When rhombohedral Cd5Te4S (R3m) is calculated with r2SCAN+rVV10 and r2SCAN, the elastic constant (C11) is 67.2 GPa, the elastic constant (C12) is 35.1 GPa, the elastic constant (C13) is 32.1 GPa, the elastic constant (C33) is 73.5 GPa, the elastic constant (C44) is 11.7 GPa and the elastic constant (C14) is -5.7 GPa.
When monoclinic Rb2TaCl4F2 (C2/m) is calculated with r2SCAN+rVV10, the energy above hull is 14 meV/atom, the cohesive energy is 4.35 eV/atom, the density is 3.89 g/cm³ and the formation energy with spin-orbit coupling is -2.459 eV/atom.
When orthorhombic Ba5Sn2Te2 (Cmce) is calculated with r2SCAN+rVV10, the mean electron mass is 1.30 electron masses.
When a film of Tl(0001) on C-terminated WC(0001) (tungsten carbide type) is calculated with r2SCAN+rVV10, the work of separation is 2.03 J/m², the work of adhesion (at most twice the metal's surface energy) is 0.94 J/m², the contact angle is 0 degrees and the spacing is 1.99 Å.